{"compound": "Co₂NbTi₃", "space_group": "Fmm2", "method": "PBE", "magnetic moment per atom [μB per atom]": 0.0}
{"compound": "ZnK₂GeTe₄", "space_group": "C2", "method": "r2SCAN", "magnetic moment per atom [μB per atom]": 0.0}
{"compound": "RhO₂H", "space_group": "R3m", "method": "r2SCAN", "magnetic moment per atom [μB per atom]": 0.0}
{"compound": "Cs2SnF6", "space_group": "P-3m1", "method": "HSEsol", "magnetic moment per atom [μB per atom]": 0.0}
{"compound": "NiRaSi", "space_group": "P4/nmm", "method": "r2SCAN", "magnetic moment per atom [μB per atom]": 0.0}
{"compound": "AgKCl₄", "space_group": "I4/mcm", "method": "PBE", "magnetic moment per atom [μB per atom]": 0.0}
{"compound": "Sn₂In₄AuAg₂", "space_group": "I4/mmm", "method": "r2SCAN", "magnetic moment per atom [μB per atom]": 0.0}
{"compound": "V₂K₂O₅", "space_group": "Cc", "method": "r²SCAN+U", "magnetic moment per atom [μB per atom]": 0.2}
{"compound": "Cu₅Ca₂Na₂O₁₀", "space_group": "C2/m", "method": "r2SCAN", "magnetic moment per atom [μB per atom]": 0.1}
{"compound": "BaB₂O₃F₂", "space_group": "Pnc2", "method": "PBE", "magnetic moment per atom [μB per atom]": 0.0}
{"compound": "Co₂FeTi₂Sb₂", "space_group": "P-4m2", "method": "r²SCAN+rVV10", "magnetic moment per atom [μB per atom]": 0.3}
{"compound": "AlCd₃SbTe₃", "space_group": "R3m", "method": "r²SCAN+D3", "magnetic moment per atom [μB per atom]": 0.0}
{"compound": "Ag₃Ti₄O", "space_group": "P-3m1", "method": "r2SCAN", "magnetic moment per atom [μB per atom]": 0.0}
{"compound": "Sc₂PaCe₃", "space_group": "I4₁/amd", "method": "r2SCAN", "magnetic moment per atom [μB per atom]": 0.0}
{"compound": "La2Ni3O9", "space_group": "R-3m", "method": "r²SCAN+U", "magnetic moment per atom [μB per atom]": 0.0}
{"compound": "LiUO3", "space_group": "Cmcm", "method": "r2SCAN", "magnetic moment per atom [μB per atom]": 0.0}
{"compound": "PdBaF₆", "space_group": "R-3", "method": "r2SCAN", "magnetic moment per atom [μB per atom]": 0.0}
{"compound": "SbAsTeS", "space_group": "P2₁/m", "method": "r²SCAN+rVV10", "magnetic moment per atom [μB per atom]": 0.0}
{"compound": "CoHf₄P", "space_group": "I422", "method": "r2SCAN", "magnetic moment per atom [μB per atom]": 0.0}
{"compound": "MgSrBaSi₂", "space_group": "Amm2", "method": "r2SCAN", "magnetic moment per atom [μB per atom]": 0.0}
{"compound": "Ti₂Ba₄O₅Cl₄", "space_group": "P4/mmm", "method": "r²SCAN+U", "magnetic moment per atom [μB per atom]": 0.0}
{"compound": "BiRbTe₂", "space_group": "R-3m", "method": "r²SCAN+rVV10", "magnetic moment per atom [μB per atom]": 0.0}
{"compound": "LiPO3", "space_group": "P-1", "method": "HSE06", "magnetic moment per atom [μB per atom]": 0.0}
{"compound": "PdRh₃Ba₂H", "space_group": "R3m", "method": "r2SCAN", "magnetic moment per atom [μB per atom]": 0.0}